DFT results

crystal; space group; system; functional; remark; result
orthorhombic Ga2NiY; Cmcm; Mn at infinite dilution; DFT-r2SCAN; it replaces Ga; "solution energy referenced to the solute chemical potential at saturation 0.43 eV; solute-induced volume change 2.0 Å³ per solute atom; solute magnetic moment 3.8 Bohr magnetons"
monoclinic Ti3Se4; C2/m; Mn at infinite dilution; DFT-r2SCAN; it replaces Ti; "solution energy referenced to the solute chemical potential at saturation -0.07 eV; solute-induced volume change 1.8 Å³ per solute atom; solute magnetic moment 4.2 Bohr magnetons"
In8SbAs7; F-43m; dilute Al solute; r²SCAN+rVV10; it replaces In; "solution energy referenced to the solute chemical potential at saturation 0.09 eV; solute-induced volume change -12.1 Å³ per solute atom"
δ1-MoN; -; Mn at infinite dilution; DFT-r2SCAN; it replaces Mo; "solution energy referenced to the solute chemical potential at saturation -0.48 eV; solute-induced volume change -0.8 Å³ per solute atom; solute magnetic moment 3.6 Bohr magnetons"
NaLuPd6O8; Pm-3; dilute Si solute; DFT-r2SCAN; it replaces Pd; "solution energy referenced to the solute chemical potential at saturation 4.59 eV; solute-induced volume change -3.7 Å³ per solute atom"
orthorhombic WGe2; Pnma; dilute boron substitutional on germanium; DFT-r2SCAN; -; "solution energy referenced to the solute chemical potential at saturation 1.54 eV; solute-induced volume change -9.6 Å³ per solute atom"